DFT results

With DFT-r2SCAN, we obtain for orthorhombic calcium azide (Ca(N3)2) (Fddd, orthorhombic) a m*_DOS (electrons) of 1.0 m₀, a conduction band effective density of states Nc at room temperature of 2.5e+19 per cm³, a CB1–CB2 separation of 0.54 eV, an effective mass of holes of 5.0 m₀, a hole DOS mass mdh of 13 m₀ and a Nv at room temperature of 1.2e+21 per cm³.
Calculations on orthorhombic InPt4Ti (Cmcm, orthorhombic) with DFT-r2SCAN yield a R(450 nm) of 61 %, a R(550 nm) of 61 %, a R(633 nm) of 58 % and a R(650 nm) of 58 %.
With DFT-r2SCAN, we obtain for Ag2SnF7 (C2/c) an electron effective mass at 9° from the a axis of 3.8 m₀, an effective electron mass in the b direction of 8.4 m₀ and an electron mass 9° off the ab-plane normal of 46 m₀.
Calculations on tetragonal BiAu2Y5 (I4/mcm, tetragonal) with DFT-r2SCAN yield a stiffness matrix element C11 of 96.6 GPa, a stiffness matrix element C12 of 49.6 GPa, a stiffness matrix element C13 of 51.7 GPa, a stiffness matrix element C33 of 87.2 GPa, a stiffness matrix element C44 of 39.7 GPa and a stiffness matrix element C66 of 15.5 GPa.
With DFT-PBEsol, we obtain for LuZrSbO6 (P312) an enthalpy of formation of -2.74 eV per atom.
With r²SCAN+rVV10, we obtain for AgBiSe3 (Cmcm) a real part of the relative permittivity at 633 nm of 9.8 and an imaginary relative permittivity (2nk) at 633 nm of 12.
With r²SCAN+rVV10, we obtain for orthorhombic YSi (010) deposited on rutile IrO2 (110) a work of separation (WoS) of 3.40 J/m2, a shortest interatomic distance across the interface of 2.10 Å and a Φ(YSi) − Φ(IrO2) of -3.57 eV.
Calculations on cubic Pd20Mn3P6 (Fm-3m, cubic) with DFT-r2SCAN (remark: without LO-TO splitting) yield an ω_max(Γ) of 390 cm⁻¹.
With r²SCAN+U, we obtain for monoclinic Al4CoB2O10 (P21/c, monoclinic) a principal component of the electric field gradient at the cobalt site of -9.98 ×10²¹ V/m², a η of the EFG at Co of 0.99, a Co quadrupolar coupling constant CQ (absolute value) of 101 MHz, a position of the highest-frequency peak in the cobalt NQR spectrum of 19.4 MHz, a principal component of the electric field gradient at the boron site of 0.42 ×10²¹ V/m² and a η of the EFG at B of 0.80.
Calculations on monoclinic NbRhCa2O6 (P21/c, monoclinic) with DFT-r2SCAN yield an E_hull of 0.0 meV per atom, an E_coh of 5.99 eV per atom and a mass density of 5.28 g/cm^3.
With r²SCAN+rVV10 shifted to the HSE06 gap, we obtain for triclinic C28H22Cl4O4 (P-1, triclinic) a computed absorption threshold measured from the band-gap energy of 0.07 eV, an E_onset (direct absorption, α = 10/μm) of 1.31 eV and a photovoltaic efficiency limit of a 0.5 μm film from direct optical transitions of 27.8 %.
Calculations on trigonal Al2Cu3FeHf2 (P3m1, trigonal) with DFT-r2SCAN yield a number of electrons in occupied 3p states per Al atom of 2.6 and a mean energy of the filled aluminum 3p states measured from the Fermi level of -3.04 eV.
Calculations on Pr on Ba's site in α-BaZn2As2 (Pnma) (in the growth that favours it most) with r²SCAN with HSE06 band edges (remark: further charges may be stable) yield a defect formation energy at mid-gap of 0.62 eV.
Calculations on MnPdZn2 (I4/mmm) with DFT-r2SCAN yield a worst-axis ρ0λ of 15.9 ×10⁻¹⁶ Ω m².
With r²SCAN+rVV10, we obtain for fcc Pt (111) deposited on rhombohedral Bi4Se3 (0001) a work of separation (WoS) of 1.72 J/m2, a shortest interatomic distance across the interface of 2.66 Å and a Φ(Pt) − Φ(Bi4Se3) of 1.42 eV.
Calculations on tetragonal Ti3Si2 (P4/mbm, tetragonal) with DFT-r2SCAN yield an unscreened Drude plasma energy of 3.46 eV, a lowest bare plasma energy over all polarisations of 2.94 eV, a lowest plasmon excitation energy of 18.55 eV, an absorptance averaged over the solar spectrum in the opaque limit of 47 %, a T_vis of a 10 nm film of 27 % and a hyperbolic bandwidth of 0.00 eV.